Calculated properties

Cu2ZnO2 [P41212] by PET-MAD, harmonic, on a structure that the potential relaxed and DFT didn't → MLIP ratio of the top to the bottom of the first phonon gap (1 if gapless) 1.41, zero-point energy from a machine-learned potential 52.3 meV/atom, vibrational entropy at 298 K from a machine-learning potential 132.5 J/(mol K)
Ag2HfGeO5 [Pnma] by PET-MAD, harmonic, on a structure that the potential relaxed and DFT didn't → MLIP ratio of the top to the bottom of the first phonon gap (1 if gapless) 1, zero-point energy from a machine-learned potential 63.4 meV/atom, vibrational entropy at 298 K from a machine-learning potential 201.6 J/(mol K)
Sr3BiO5 [P1] by PET-MAD, harmonic, on a structure that the potential relaxed and DFT didn't → MLIP ratio of the top to the bottom of the first phonon gap (1 if gapless) 1.04, zero-point energy from a machine-learned potential 47.4 meV/atom, vibrational entropy at 298 K from a machine-learning potential 243.9 J/(mol K)
Co3Sn3As4 [C2/c] by PET-MAD, harmonic, on a structure that the potential relaxed and DFT didn't → MLIP ratio of the top to the bottom of the first phonon gap (1 if gapless) 1, zero-point energy from a machine-learned potential 32.4 meV/atom, vibrational entropy at 298 K from a machine-learning potential 325 J/(mol K)
Ga2GeSe [I-42d] by a learned potential, harmonic, on a structure that the potential relaxed and DFT didn't → MLIP ratio of the top to the bottom of the first phonon gap (1 if gapless) 1.03, zero-point energy from a machine-learned potential 31.0 meV/atom, vibrational entropy at 298 K from a machine-learning potential 138.8 J/(mol K)
Na9RhSi6O18 [R3c] by a learned potential, harmonic, on a structure that the potential relaxed and DFT didn't → MLIP ratio of the top to the bottom of the first phonon gap (1 if gapless) 1.05, zero-point energy from a machine-learned potential 80.3 meV/atom, vibrational entropy at 298 K from a machine-learning potential 595 J/(mol K)
Mg2WSe4 [Cm] by PET-MAD, harmonic, on a structure that the potential relaxed and DFT didn't → MLIP ratio of the top to the bottom of the first phonon gap (1 if gapless) 1, zero-point energy from a machine-learned potential 31.7 meV/atom, vibrational entropy at 298 K from a machine-learning potential 231.7 J/(mol K)
Ta3N2 [I4/mmm] by PET-MAD, harmonic, on a structure that the potential relaxed and DFT didn't → MLIP ratio of the top to the bottom of the first phonon gap (1 if gapless) 2.08, zero-point energy from a machine-learned potential 55.8 meV/atom, vibrational entropy at 298 K from a machine-learning potential 120.5 J/(mol K)
Sc2SnTe5 [Cm] by PET-MAD, harmonic, on a structure that the potential relaxed and DFT didn't → MLIP ratio of the top to the bottom of the first phonon gap (1 if gapless) 1, zero-point energy from a machine-learned potential 20.8 meV/atom, vibrational entropy at 298 K from a machine-learning potential 352.0 J/(mol K)
Ti2Ru2Si [P-3m1] by PET-MAD, harmonic, on a structure that the potential relaxed and DFT didn't → MLIP ratio of the top to the bottom of the first phonon gap (1 if gapless) 1, zero-point energy from a machine-learned potential 43.1 meV/atom, vibrational entropy at 298 K from a machine-learning potential 124.5 J/(mol K)
CaNiIn2O5 [C2/m] by PET-OMat, harmonic, on a structure that the potential relaxed and DFT didn't → MLIP ratio of the top to the bottom of the first phonon gap (1 if gapless) 1, zero-point energy from a machine-learned potential 54.2 meV/atom, vibrational entropy at 298 K from a machine-learning potential 199.8 J/(mol K)
Al5Ge3 [Cmcm] by a learned potential, harmonic, on a structure that the potential relaxed and DFT didn't → MLIP ratio of the top to the bottom of the first phonon gap (1 if gapless) 1, zero-point energy from a machine-learned potential 36.1 meV/atom, vibrational entropy at 298 K from a machine-learning potential 241.6 J/(mol K)
WB2 [P63/mmc] by a learned potential, harmonic, on a structure that the potential relaxed and DFT didn't → MLIP ratio of the top to the bottom of the first phonon gap (1 if gapless) 1.66, zero-point energy from a machine-learned potential 91.3 meV/atom, vibrational entropy at 298 K from a machine-learning potential 40.2 J/(mol K)
MgZrAs2Se6 [P-3m1] by PET-MAD, harmonic, on a structure that the potential relaxed and DFT didn't → MLIP ratio of the top to the bottom of the first phonon gap (1 if gapless) 1, zero-point energy from a machine-learned potential 24.5 meV/atom, vibrational entropy at 298 K from a machine-learning potential 398 J/(mol K)
Na3Li2Cu3Ti4O12 [C2/m] by a learned potential, harmonic, on a structure that the potential relaxed and DFT didn't → MLIP ratio of the top to the bottom of the first phonon gap (1 if gapless) 1, zero-point energy from a machine-learned potential 65.8 meV/atom, vibrational entropy at 298 K from a machine-learning potential 463 J/(mol K)
Na6Cu3P4O16 [I-43d] by a learned potential, harmonic, on a structure that the potential relaxed and DFT didn't → MLIP ratio of the top to the bottom of the first phonon gap (1 if gapless) 1.04, zero-point energy from a machine-learned potential 80.7 meV/atom, vibrational entropy at 298 K from a machine-learning potential 568 J/(mol K)
Tb2Ge2O7 [Fd-3m], element: Ge by a learned potential, harmonic, on a structure that the potential relaxed and DFT didn't → MLIP ratio of the top to the bottom of the first phonon gap (1 if gapless) 1, zero-point energy from a machine-learned potential 71.1 meV/atom, vibrational entropy at 298 K from a machine-learning potential 195 J/(mol K), centroid of the Ge partial VDOS from a machine-learned force field (MLFF) 278 cm-1, MLIP-predicted per-axis RMS thermal displacement of Ge atoms at 298 K 0.051 Å
NF3 [P63mc] by a learned potential, harmonic, on a structure that the potential relaxed and DFT didn't → MLIP ratio of the top to the bottom of the first phonon gap (1 if gapless) 5.75, zero-point energy from a machine-learned potential 75.3 meV/atom, vibrational entropy at 298 K from a machine-learning potential 130.0 J/(mol K)
BaGdO [P4/nmm] by PET-OMat, harmonic, on a structure that the potential relaxed and DFT didn't → MLIP ratio of the top to the bottom of the first phonon gap (1 if gapless) 1.32, zero-point energy from a machine-learned potential 31.3 meV/atom, vibrational entropy at 298 K from a machine-learning potential 122.4 J/(mol K)
Zr3MoN6 [Cmc21] by PET-MAD, harmonic, on a structure that the potential relaxed and DFT didn't → MLIP ratio of the top to the bottom of the first phonon gap (1 if gapless) 1.06, zero-point energy from a machine-learned potential 74.9 meV/atom, vibrational entropy at 298 K from a machine-learning potential 171 J/(mol K)
Nb3Ge5 [I-42m] by PET-MAD, harmonic, on a structure that the potential relaxed and DFT didn't → MLIP ratio of the top to the bottom of the first phonon gap (1 if gapless) 1.03, zero-point energy from a machine-learned potential 34.4 meV/atom, vibrational entropy at 298 K from a machine-learning potential 240.8 J/(mol K)
CaNiN2 [C2/m] by PET-OMat, harmonic, on a structure that the potential relaxed and DFT didn't → MLIP ratio of the top to the bottom of the first phonon gap (1 if gapless) 1.2, zero-point energy from a machine-learned potential 69.9 meV/atom, vibrational entropy at 298 K from a machine-learning potential 95.2 J/(mol K)
YSbSe4 [C2/m] by PET-MAD, harmonic, on a structure that the potential relaxed and DFT didn't → MLIP ratio of the top to the bottom of the first phonon gap (1 if gapless) 1.19, zero-point energy from a machine-learned potential 23.2 meV/atom, vibrational entropy at 298 K from a machine-learning potential 252.0 J/(mol K)
BNSO3F4 [P1] by a learned potential, harmonic, on a structure that the potential relaxed and DFT didn't → MLIP ratio of the top to the bottom of the first phonon gap (1 if gapless) 1.16, zero-point energy from a machine-learned potential 85.7 meV/atom, vibrational entropy at 298 K from a machine-learning potential 271 J/(mol K)
Y2BiO5 [P-1] by PET-MAD, harmonic, on a structure that the potential relaxed and DFT didn't → MLIP ratio of the top to the bottom of the first phonon gap (1 if gapless) 1.01, zero-point energy from a machine-learned potential 56.8 meV/atom, vibrational entropy at 298 K from a machine-learning potential 177.6 J/(mol K)
Sc9Mo8Re3Ge4Si12 [Pm], element: Ge by a learned potential, harmonic, on a structure that the potential relaxed and DFT didn't → MLIP ratio of the top to the bottom of the first phonon gap (1 if gapless) 1.03, zero-point energy from a machine-learned potential 46.7 meV/atom, vibrational entropy at 298 K from a machine-learning potential 864 J/(mol K), centroid of the Ge partial VDOS from a machine-learned force field (MLFF) 216 cm-1, MLIP-predicted per-axis RMS thermal displacement of Ge atoms at 298 K 0.060 Å
PdTiS2 [C2/m] by PET-OMat, harmonic, on a structure that the potential relaxed and DFT didn't → MLIP ratio of the top to the bottom of the first phonon gap (1 if gapless) 1.06, zero-point energy from a machine-learned potential 36.3 meV/atom, vibrational entropy at 298 K from a machine-learning potential 124.4 J/(mol K)
Tl2CS3 [C2/c] by a learned potential, harmonic, on a structure that the potential relaxed and DFT didn't → MLIP ratio of the top to the bottom of the first phonon gap (1 if gapless) 1.11, zero-point energy from a machine-learned potential 45.4 meV/atom, vibrational entropy at 298 K from a machine-learning potential 235.2 J/(mol K)
PdInF5 [C2221] by PET-OMat, harmonic, on a structure that the potential relaxed and DFT didn't → MLIP ratio of the top to the bottom of the first phonon gap (1 if gapless) 1.03, zero-point energy from a machine-learned potential 42.2 meV/atom, vibrational entropy at 298 K from a machine-learning potential 200.2 J/(mol K)
Zr5AlSi2N [C2/c] by a learned potential, harmonic, on a structure that the potential relaxed and DFT didn't → MLIP ratio of the top to the bottom of the first phonon gap (1 if gapless) 1.1, zero-point energy from a machine-learned potential 45.1 meV/atom, vibrational entropy at 298 K from a machine-learning potential 229.5 J/(mol K)
Ca3SiSe5 [P21/m] by PET-MAD, harmonic, on a structure that the potential relaxed and DFT didn't → MLIP ratio of the top to the bottom of the first phonon gap (1 if gapless) 1.26, zero-point energy from a machine-learned potential 31.7 meV/atom, vibrational entropy at 298 K from a machine-learning potential 316.8 J/(mol K)
BaRh2Zn3 [P6/mmm] by a learned potential, harmonic, on a structure that the potential relaxed and DFT didn't → MLIP ratio of the top to the bottom of the first phonon gap (1 if gapless) 1, zero-point energy from a machine-learned potential 24.4 meV/atom, vibrational entropy at 298 K from a machine-learning potential 237.0 J/(mol K)